| Compound | Symmetry | Method | Root-mean-square displacement of Ca along one axis at 0 K [angstrom] | Root-mean-square displacement of Co along one axis at 0 K [angstrom] | Root-mean-square displacement of Si along one axis at 0 K [angstrom] |
|---|---|---|---|---|---|
| CaCo2Si2 | I4/mmm | r2SCAN | 0.047 | 0.038 | 0.046 |